crystal & space group & functional & result \\
\hline
NaNp2F9 & Pnma & DFT-r2SCAN & site moments (Np) 2.63 μB \\
BaMnNiAs$_2$ & I$\bar{4}$m2 & DFT-r2SCAN & site moments (Mn) 3.57 μB; site moments (Ni) -0.52 μB; site moments (As) -0.12 μB \\
K$_2$PaWO$_6$ & Fm$\bar{3}$m & DFT-r2SCAN & site moments (Pa) 0.16 μB; site moments (W) 0.37 μB \\
KEuSiS$_4$ & P2$_1$/m & DFT-r2SCAN & site moments (Eu) 6.39 μB \\
Rb3Pu(PO4)2 & C2/m & DFT-r2SCAN & site moments (Pu) 4.44 μB \\
GdPt$_2$In & P6$_3$/mmc & DFT-r2SCAN & site moments (Gd) 7.07 μB \\
Sr$_2$BiNiO$_6$ & I4/m & r²SCAN+U & site moments (Ni) 1.07 μB \\
K$_3$FeTa$_2$O$_9$ & P$\bar{3}$m1 & r²SCAN+U & site moments (Fe) 4.05 μB \\
Sr$_8$PtGa$_2$ & C2/m & r²SCAN+rVV10 & site moments (Ga) 0.07 μB \\
NiCoSe$_2$ & P$\bar{4}$m2 & r²SCAN+rVV10 & site moments (Ni) 0.05 μB \\
CsRb$_2$NpF$_6$ & C2/m & r²SCAN+U & site moments (Np) 3.44 μB \\
Cr(SO$_4$)$_2$ & C2/m & r²SCAN+U+rVV10 & site moments (Cr) 2.02 μB \\
CaLaMg2 & P4/mmm & DFT-r2SCAN & site moments (La) 0.16 μB \\
Sc$_3$Co & Cmcm & DFT-r2SCAN & site moments (Co) 0.96 μB \\
V$_2$MnRh$_3$ & Cmmm & DFT-r2SCAN & site moments (V) -1.22 μB; site moments (Mn) 3.62 μB \\
Co$_4$Zn & I4/m & DFT-r2SCAN & site moments (Co) 1.86 μB; site moments (Zn) -0.05 μB \\
Na$_3$Sc$_2$PaTe$_6$ & C2/m & r²SCAN+rVV10 & site moments (Sc) 0.17 μB; site moments (Pa) 1.27 μB \\
FeCoAlB$_2$ & Amm2 & DFT-r2SCAN & site moments (Fe) 1.48 μB; site moments (Co) 0.73 μB \\
AgV$_4$Se$_8$ & F$\bar{4}$3m & DFT-r2SCAN & site moments (V) 1.56 μB \\
KO2 & Immm & DFT-r2SCAN & site moments (O) 0.32 μB \\
KBaVF6 & P3m1 & r²SCAN+U & site moments (V) 1.53 μB \\
Ba2Sr9Ca & P4/mmm & DFT-r2SCAN & site moments (Ba) 0.04 μB; site moments (Ca) 0.07 μB \\
CoPd$_4$ & I4/mmm & DFT-r2SCAN & site moments (Co) 2.28 μB \\
Ba$_2$Cu$_2$SbO$_6$ & C2/m & r²SCAN+U & site moments (Cu) 0.31 μB \\
CaCoNp$_2$N$_4$ & Cmcm & DFT-r2SCAN & site moments (Co) -1.87 μB; site moments (Np) 2.33 μB \\
Cu$_3$ZnNi$_4$O$_{12}$ & Im$\bar{3}$ & r²SCAN+U & site moments (Ni) 1.00 μB; site moments (O) -0.10 μB \\
V$_2$CrMn & F$\bar{4}$3m & DFT-r2SCAN & site moments (Cr) -2.16 μB; site moments (Mn) 2.61 μB \\
Ba$_4$Cu$_6$F$_{19}$ & I23 & DFT-r2SCAN & site moments (Cu) 0.66 μB \\